Computed values

- WNb (R3̄m, no. 166): PET-OMAD-S (machine-learned potential) total-energy difference E − E_Cmme 444.9 meV per atom